Calculated properties

formula	space group	system	theory	remark	result
γ-Si3N4	-	-	HSE06 hybrid DFT	-	net spin moment 0.00 μB/atom
monoclinic Sr2Ti6O11N2	Cm, no. 8	-	r2SCAN meta-GGA	-	second-order elastic constant C44 80.4 GPa; second-order elastic constant C55 49.2 GPa; second-order elastic constant C66 60.0 GPa; second-order elastic constant C15 4.5 GPa; second-order elastic constant C25 5.1 GPa; second-order elastic constant C35 20.8 GPa
rhombohedral PbEuBr4	R-3m, no. 166	-	r2SCAN+rVV10	-	local magnetic moment on Eu 6.89 μ_B
hexagonal Zr3SiC2	P6_3/mmc, no. 194	(10-10) surface plane	r2SCAN meta-GGA	-	vacuum work function 3.20 eV
monoclinic HfO2	P2_1/c, no. 14	tin-on-hafnium substitution adjacent to a carbon-on-oxygen substitution	HSE06 hybrid DFT	-	metastable charge-state transition level (5+/4+) referenced to the VBM 0.84 eV; metastable charge-state transition level (5+/4+) under the CBM 4.84 eV; metastable charge-state transition level (4+/3+) referenced to the VBM 2.80 eV; metastable charge-state transition level (4+/3+) under the CBM 2.88 eV; metastable charge-state transition level (3+/2+) referenced to the VBM 2.14 eV; metastable charge-state transition level (3+/2+) under the CBM 3.55 eV
orthorhombic Rb3FeBr5	Ibam, no. 72	-	HSE06 hybrid DFT	-	largest sphere-integrated Fe moment magnitude 3.53 μ_B
monoclinic TlP3O9	Cc, no. 9	-	r2SCAN meta-GGA	-	average Bader volume per Tl atom 15.2 Å3; average Bader volume per P atom 2.9 Å3; average Bader volume per O atom 16.7 Å3
RhSn2	Fm-3m	-	HISS	-	DOS within ~0.2 eV of E_F 0.296 states/eV per atom; average Fermi velocity 10.47 10⁵ m/s; Hill shear modulus 34.05 GPa; VRH-averaged elastic modulus E 93.62 GPa; second-order elastic constant C11 174.5 GPa; second-order elastic constant C12 99.70 GPa
CoPtIrO6	P-31c	at 600 K	r2SCAN+U	-	cubic anharmonicity of the forces at classical thermal amplitudes as a percentage of the harmonic term 20; percent of heat-carrying phonon scattering due to four-phonon processes 10; tunnelling contribution as a percentage of thermal conductivity 8
triclinic C9H10N4O2S	P-1, no. 2	-	r2SCAN+rVV10	-	ΔE(VB1–VB2) 0.04 eV
trigonal LaMgPd2Ga2	P-3m1, no. 164	-	r2SCAN meta-GGA	-	reflectance (λ = 450 nm) 47 %; reflectance (λ = 550 nm) 57 %; reflectance (λ = 633 nm) 65 %; reflectance (λ = 650 nm) 65 %
hexagonal KCdCO3H	P-6m2, no. 187	-	SCAN	doubtful	hole effective mass (harmonic mean over directions) 4.080 m₀
monoclinic Ba3Sr2SnS6	C2, no. 5	-	r2SCAN meta-GGA	-	ΔH_f -2.08 eV atom⁻¹
orthorhombic Nb12Rh3Ir	Pmmm, no. 47	-	r2SCAN meta-GGA	-	G-modulus 98.3 GPa; Young's modulus E 257 GPa; Poisson ratio 0.30; mass density 9.83 g/cc; bulk modulus of elasticity 218 GPa; universal anisotropic index 0.59
I41/amd YSi2(001) on R3m MoS2(0001)	-	-	r2SCAN+rVV10	this method failed a lab check: work of separation	ideal work of separation 0.35 J m⁻²
C5H9N3	P21/c	-	r2SCAN+rVV10	-	ΔH_f -0.09 eV atom⁻¹